Simulation summary

[r2SCAN] Zr₆MnBi₂ in P6̄2m, no. 189: total spin moment = 0.00 μB/formula unit